TiCuAl intermetallic [No. 63] / r2SCAN / distance to the convex hull 48 meV per atom / crystal binding energy relative to isolated atoms 4.41 eV atom⁻¹ / density of states at the Fermi level 0.48 per eV per atom / γ_band 3.39 mJ/(mol K²) / density 5.35 g/cc
Hf2Ga3 intermetallic [No. 83] / r2SCAN / distance to the convex hull 67 meV per atom / crystal binding energy relative to isolated atoms 4.74 eV atom⁻¹ / density of states at the Fermi level 0.45 per eV per atom / γ_band 5.35 mJ/(mol K²) / density 10.63 g/cc / formation energy with SOC -0.492 eV atom⁻¹
PtNi [Pmmn], -1% uniaxial strain along [001] / PBEsol+DMFT / linear specific heat coefficient γ 18.306 mJ/(mol K²); vs experimental value: unstrained Pt0.5Ni0.5 (alloy, disordered fcc, Fm-3m): Sommerfeld coefficient 12.81 mJ/(mol K²) (polycrystal, disordered, low-temperature specific heat)
Mg4NiSb (magnesium nickel antimonide) [No. 71] / r2SCAN / distance to the convex hull 90 meV per atom / crystal binding energy relative to isolated atoms 2.53 eV atom⁻¹ / density of states at the Fermi level 0.42 per eV per atom / γ_band 5.88 mJ/(mol K²) / density 3.70 g/cc / formation energy with SOC -0.186 eV atom⁻¹
RhCu5Zn2 [Pbam] / r2SCAN / distance to the convex hull 44 meV per atom / crystal binding energy relative to isolated atoms 3.62 eV atom⁻¹ / density of states at the Fermi level 0.30 per eV per atom / γ_band 5.60 mJ/(mol K²) / density 9.37 g/cc
Ag8ZnGa6 intermetallic [No. 148] / r2SCAN / distance to the convex hull 70 meV per atom / crystal binding energy relative to isolated atoms 2.71 eV atom⁻¹ / density of states at the Fermi level 0.26 per eV per atom / γ_band 9.3 mJ/(mol K²) / density 8.36 g/cc
SrMg3Pd2 intermetallic [No. 191] / r2SCAN / distance to the convex hull 40 meV per atom / crystal binding energy relative to isolated atoms 3.02 eV atom⁻¹ / density of states at the Fermi level 0.40 per eV per atom / γ_band 5.64 mJ/(mol K²) / density 4.70 g/cc
D019 Fe3Ga / PBEsol+DMFT / linear specific heat coefficient γ 81.88 mJ/(mol K²)
ScRhCoGe (scandium rhodium cobalt germanide) [No. 216], 15 GPa / PBEsol+DMFT / linear specific heat coefficient γ 25.404 mJ/(mol K²)
BaSr2SiO [No. 123] / r²SCAN+rVV10 / distance to the convex hull 62 meV per atom / crystal binding energy relative to isolated atoms 4.21 eV atom⁻¹ / density of states at the Fermi level 0.014 per eV per atom / γ_band 0.15 mJ/(mol K²) / density 4.38 g/cc
Ti2VO6 (titanium vanadium oxide) [No. 58] / r²SCAN+U / S_vib(50 K) 5.4 J/(mol K) / S_vib(100 K) 26.1 J/(mol K) / S_vib(200 K) 85.5 J/(mol K) / S_vib(298 K) 144.0 J/(mol K) / S_vib(600 K) 275.4 J/(mol K) / S_vib(1000 K) 384.3 J/(mol K)
Pd13B2 (palladium boride) [No. 2] / r2SCAN / distance to the convex hull 18 meV per atom / crystal binding energy relative to isolated atoms 4.55 eV atom⁻¹ / density of states at the Fermi level 0.72 per eV per atom / γ_band 25.5 mJ/(mol K²) / density 11.03 g/cc
Ca2RhGe (calcium rhodium germanide) [No. 38] / r2SCAN / distance to the convex hull 90 meV per atom / crystal binding energy relative to isolated atoms 4.01 eV atom⁻¹ / density of states at the Fermi level 0.52 per eV per atom / γ_band 4.92 mJ/(mol K²) / density 4.35 g/cc
CaCuP (calcium copper phosphide) [No. 187] / r2SCAN / distance to the convex hull 33 meV per atom / crystal binding energy relative to isolated atoms 4.08 eV atom⁻¹ / density of states at the Fermi level 0.28 per eV per atom / γ_band 1.98 mJ/(mol K²) / density 4.02 g/cc
CsRb2As2 (cesium rubidium arsenide) [No. 12] / r²SCAN+rVV10 / distance to the convex hull 54 meV per atom / crystal binding energy relative to isolated atoms 2.21 eV atom⁻¹ / density of states at the Fermi level 0.43 per eV per atom / γ_band 5.05 mJ/(mol K²) / density 4.07 g/cc
Ca3Y2Pt4 intermetallic [No. 14] / r2SCAN / distance to the convex hull 48 meV per atom / crystal binding energy relative to isolated atoms 5.19 eV atom⁻¹ / density of states at the Fermi level 0.44 per eV per atom / γ_band 9.36 mJ/(mol K²) / density 8.63 g/cc / formation energy with SOC -1.014 eV atom⁻¹